{"compound": "Y5Sc3As2P6", "space_group": "R-3m, no. 166", "method": "HSE06 hybrid DFT", "energy of mixing from Y5Sc3As8 and Y5Sc3P8 in the R-3m structure [meV/atom]": 3.035}